First-principles data

Within PBE, WIrRu2O8 in P2/m is found to have a unit cell volume (Z = 1) of 132.3 Å³.